DFT results

Q: What does DFT (r2SCAN) give for AGGS (AgGaGeS4) [I-4, No. 82]?
A: The total spin moment is 0.00 μB per formula unit.

Task: estimate the DFT (r2SCAN) result for CuMnIr2Mg8 [P422, No. 89] (remark: not the ground state).
Answer: magnetic moment 4.58 μB per formula unit

Q: What does BEEF-vdW give for CaCrF6 [R-3]?
A: The magnetic moment is 2.0 μB/formula unit.

Q: What does MS-PBEl give for CuSrF6 [R-3m, No. 166]?
A: The magnetic moment per formula unit is 1.00 μB.

Task: estimate the DFT (r2SCAN) result for VNp3K2O12 [C2/m, No. 12].
Answer: magnetic moment per formula unit 2.00 μB

Q: What does r2SCAN+rVV10 give for Ta2Te3 [C2/m, No. 12]?
A: The total spin moment is 0.00 μB/formula unit.

Task: estimate the DFT (r2SCAN) result for BiAuPd2 [Fm-3m, No. 225].
Answer: magnetic moment 0.00 μB per formula unit

Q: What does DFT-PBEsol give for Li3B2C6 [Fmm2, No. 42]?
A: The net moment is 0.00 μB/formula unit.